DFT results

Mo2Dy2O7 (I41/a, tetragonal) | r2SCAN+U | Curie temperature excluding 4f moments 116 K | TMF (4f moments excluded) 177 K | paramagnetic Curie temperature θp with 4f moments omitted 177 K | bandwidth of spin-wave excitations 66 meV | magnon stiffness 100 meV Å² | magnetic exchange stiffness (Aex) 1.2 pJ/m